We ran r2SCAN+rVV10 on the hexagonal cadmium sulfide (0001)A/trigonal Li₂CeP₂(0001) interface and found that its interfacial work of separation is 0.969 J/m^2, its shortest nearest-neighbor distance across the interface is 2.35 Å and its interface dipole Δ is 1.63 eV.